r2SCAN predicts that PrBiO2Cl2 (space group P4mm, no. 99) has a cell volume (6 atoms) of 113.5 Å³ and a volume per atom of 18.91 Å³.
r2SCAN predicts that Th6AlGe2 (space group I4/mcm, no. 140) has a cell volume (Z = 4) of 1015 Å³ and a volume per atom of 28.19 Å³.
PBE predicts that HoTl (space group Cmcm, no. 63) has a cell volume of 227.7 Å³ and a number of formula units Z of 4.
PBE+U gives Mn3Fe2O8 (space group C2/m, no. 12) a cell volume (26 atoms) of 314.3 Å³.
PBE predicts that Hf2ZrTiO8 (space group P-42m) has a cell volume of 130.2 Å³, a number of formula units Z of 1 and a volume per atom of 10.85 Å³.
r2SCAN+rVV10 predicts that Hf2Zr4AgHg (space group Pmmm, no. 47) has a cell volume (8 atoms) of 168.2 Å³.
PBEsol+D3(BJ) gives ordered Sn0.5Si0.5O2 (space group Cmmm, no. 65) a cell volume of 120.1 Å³, a number of atoms in the cell of 12 and a volume per atom of 10.01 Å³.
MACE-MPA-0 (machine-learned potential) gives Sc2PSb (space group C2/m, no. 12) a cell volume of 174.5 Å³, a number of formula units Z of 2 and a volume per atom of 21.81 Å³.
PBEsol gives KClF2 (space group C2/m, no. 12) a cell volume (8 atoms) of 177.3 Å³ and a volume per atom of 22.17 Å³.
PBE predicts that Ti3W3Al2 (space group R32, no. 155) has a cell volume (hexagonal axes, Z = 3) of 381.1 Å³ and a volume per atom of 15.88 Å³.
r2SCAN+U gives NaGa2Cr2O4 (space group P-3m1, no. 164) a cell volume of 212.9 Å³ and a number of formula units Z of 2.
r2SCAN predicts that MgCdHg2S4 (space group Pmm2) has a cell volume of 200.1 Å³ and a number of formula units Z of 1.
PET-OMAD-S (machine-learned potential) predicts that HfTaCN (space group Pmm2, no. 25) has a cell volume (8 atoms) of 92.40 Å³.
r2SCAN+rVV10 predicts that In5RhTe3O18 (space group C2, no. 5) has a cell volume of 648.5 Å³ and a number of atoms in the cell of 54.
r2SCAN predicts that Ir6ZnAl5 (space group Cmmm) has a cell volume of 321.6 Å³ and a number of atoms in the cell of 24.
PBEsol predicts that ordered TiTa0.5Nb0.5Co2Al2 (space group Cm, no. 8) has a cell volume of 326.6 Å³, a number of atoms in the cell of 24 and a volume per atom of 13.61 Å³.